{"formula": "SiC", "sg": "P63mc", "case": "Te migration by the vacancy mechanism, 4H, on Si's site, paired with a vacancy of Si, charge +1, unpaired electrons: 1", "xc": "DFT-HSE06", "migration barrier (within the (0 0 1) plane) [eV]": 6.13, "top of the highest hop in which the guest moves [eV]": 5.21}